Simulation summary

| crystal | symmetry | case | functional | frequency below which phonons contribute 50% of κ_L in 100 nm grains [cm⁻¹] | frequency below which phonons contribute 90% of κ_L in 100 nm grains [cm⁻¹] |
|---|---|---|---|---|---|
| monoclinic Cu2HgSnTeS3 | Cm | T = 300 K | DFT-r2SCAN | 35 | 94 |
| orthorhombic ScOCl | Pmmn | T = 600 K | r²SCAN+rVV10 | 145 | 450 |
| rhombohedral Y6RhO12 | R-3 | T = 300 K | DFT-r2SCAN | 75 | 220 |
| hexagonal In2S3 | P61 | T = 300 K | r²SCAN+rVV10 | 31 | 80 |
| monoclinic DySCl | P21/c | T = 300 K | DFT-r2SCAN | 58 | 230 |
| GdO2 | C2/m | at 600 K | DFT-r2SCAN | 89 | 199 |
| BaLu2Te4 | Pnma | at 300 K | r²SCAN+rVV10 | 40 | 90 |
| trigonal Mg2Ga2Se2S3 | P-3m1 | T = 600 K | r²SCAN+rVV10 | 75 | 148 |